DFT results

| compound | symmetry | method | electrical resistivity of a square nanowire 8 nm wide at 300 K (r2SCAN) [μΩ-cm] |
|---|---|---|---|
| tetragonal Rh₄ZnSi₂ | I4/mmm | DFT-r2SCAN | 25.4 |